Calculated properties

Within perturbation theory (r²SCAN), PdAg2O3 (Cm) (temperature: 900, bands: hse06, carriers: electrons, doping: 19) is found to have an electronic permittivity, as AMSET was given it of 12.7.
Within r²SCAN+rVV10, Cmcm InVO4(011) on Fm-3m RbH(110) is found to have a work of separation of 1.15 J/m², a shortest distance across of 1.73 Å and an interface dipole of 1.88 eV.
Pt2Ni4O9 (P-3c1) was studied in r²SCAN+U, where its nearest neighbours (Ni–O) equals 1.98 Å and its nearest neighbours (Pt–O) equals 1.99 Å.
CrBaRbO4 (Pnma) was studied in r²SCAN+U, where its field gradient Vzz (Rb) equals 2.62 ×10²¹ V/m², its field gradient's asymmetry (Rb) equals 0.47, its quadrupole coupling size (Rb) equals 8.45 MHz, its highest NQR line (Rb) equals 4.38 MHz, its field gradient Vzz (Ba) equals -10.9 ×10²¹ V/m² and its field gradient's asymmetry (Ba) equals 0.68.
Within r²SCAN, Al5CuCo2Ti2 (P4/mbm) is found to have an absorption of a small sphere in water (400 to 700 nm) of 13 μm²/μm³ and an absorption of a small sphere in water (700 to 1350 nm) of 3.4 μm²/μm³.
Cu3LaSr (Cmcm) was studied in r²SCAN, where its mean Bader basin volume (Sr) equals 25.3 Å³, its mean Bader basin volume (La) equals 23.3 Å³ and its mean Bader basin volume (Cu) equals 24.1 Å³.
Within r²SCAN, Ba4LaRu3O12 (Cm) is found to have a largest spin moment within a sphere of 1.30 μB.
Within rVV10, Bi3AsSe3Te3 (R3m) is found to have a volume of 31.3 Å³ per atom.